compound, symmetry, case, theory, result
(0 1 0) orthorhombic BaS5Sn2 surface, Pccn, "terminated by half a layer of BaS, with S beneath, from the bulk band edges", r2SCAN+rVV10, surface EA 3.5 eV
IrSbS, Pca21, "(001) surface, ending in Sb over Ir, from the bulk band edges", HSE, surface EA 4.3 eV
(1 1 0) half-Heusler CoSbTi surface, -, "CoSbTi-terminated, with CoSbTi beneath, from the bulk band edges", r²SCAN, surface EA 3.4 eV
(0 1 0) orthorhombic Ba4InNbO8 surface, Cmmm, "O-terminated, with Ba2O beneath, from the bulk band edges", r²SCAN, surface EA 0.3 eV
ScVO4, Cmcm, "(001) surface, ending in half a plane of Sc over O, from the bulk band edges", HSE, surface EA 3.0 eV
(11-20) rhombohedral Ca4ClIN2 surface, R-3m, 7.4-Å-thick slab, HSE, surface EA 1.7 eV
(0 1 0) orthorhombic K3NbS4 surface, Pnma, "K-terminated, with S beneath, from the bulk band edges", r2SCAN+rVV10, surface EA 1.8 eV
monoclinic SbSe2, C2/m, "2D form, 2-layer stack", LDA, surface EA 4.1 eV
PSi, -, 2D form, LDA, EA 4.5 eV
(0 1 0) β-B4MnO7 surface, -, "O-terminated, with 2 B, Mn, 4 O and 2 O beneath, from the bulk band edges", r2SCAN+U, surface EA 0.8 eV
(1 1 -1) monoclinic Al2Ge2O7 surface, C2/c, "terminated by 2 O, with AlO beneath, from the bulk band edges", HSE, surface EA 3.4 eV
SiAsSe3, R-3, "(0001) surface, ending in 3 Se over Si, from the bulk band edges", HSE, surface EA 3.7 eV
rock-salt SrS, Fm-3m, "(001) surface, 14.9 Å film", HSE, surface EA 1.6 eV
(1 1 0) tetragonal AlBiNi2Ti2 surface, I-42d, 10.3-Å-thick slab, r²SCAN, surface EA 4.0 eV
(1 1 0) triclinic CuC5N2H5I surface, P-1, "I-terminated, with H beneath, from the bulk band edges", r2SCAN+rVV10, surface EA 4.3 eV
(1 1 0) triclinic C28H26Mn2N4O10 surface, P-1, "H-terminated, with MnCH beneath, from the bulk band edges", HSE, surface EA 3.6 eV
(0 0 1) tetragonal O19Y2Zr8 surface, P-4m2, "O-terminated, with Zr, O, O and Zr beneath, from the bulk band edges", r²SCAN, surface EA 4.9 eV
(1 1 0) orthorhombic BaH4Mg surface, Cmcm, 7.9-Å-thick slab, r2SCAN+SOC, surface EA 0.8 eV
(0001) trigonal Ag2SrTe2 surface, P-3m1, "Ag-terminated, with Te beneath, from the bulk band edges", HSE, surface EA 3.4 eV
(0 1 -1) triclinic O9P3Ru surface, P-1, "O-terminated, with P beneath, from the bulk band edges", r²SCAN, surface EA 6.5 eV
(1 1 0) cubic MgS surface, F-43m, "MgS-terminated, with MgS beneath, from the bulk band edges", HSE, surface EA 2.7 eV
Cd4Te3S, Pmn21, "(100) surface, ending in Cd over 2 Te, from the bulk band edges", HSE, surface EA 4.2 eV
(1 0 -1) monoclinic As2K3LaO8 surface, P21, "O-terminated, with KO2 beneath, from the bulk band edges", r²SCAN, surface EA 1.2 eV
(2 0 -1) brannerite-type O6V2Zn surface, -, "O-terminated, with V beneath, from the bulk band edges", HSE, surface EA 5.9 eV